DFT results

When zirconium interstitial migration in aluminum nitride in P6$_{3}$mc (wurtzite, charge state +2) is calculated with HSE, the migration barrier (within the (0 0 1) plane) is 2.06 eV. We ran HSE on antimony incorporated on the gallium site in melt-quenched amorphous Ga–O (40 at.% Ga and 60 at.% O) (remark: this method missed its lab check; a learned potential made the glass; only 3 of 6 sites gave a value) and found that its standard deviation over sites of the vertical level above valence band (charge -1 to 0) is 0.13 eV. We ran r2SCAN with HSE06 band edges on C on O's site in B-type Sc2O3 in C2/m (site 2a at 0 0 0, in the growth that favours it most) (remark: further charges may be stable) and found that its formation energy with Fermi level in mid gap is 3.62 eV. We ran r²SCAN on purple gold (AuAl$_{2}$) and found that its bulk modulus is 119 GPa.